We ran DFT (r2SCAN) on orthorhombic Na2PdPtIn4 intermetallic [Amm2] and found that its Pd 4d partial density of states at the Fermi level per eV per Pd atom is 0.17, its Pt 5d partial density of states at the Fermi level per eV per Pt atom is 0.25, its In 5s partial density of states at the Fermi level per eV per In atom is 0.075 and its In 5p partial density of states at the Fermi level per eV per In atom is 0.50.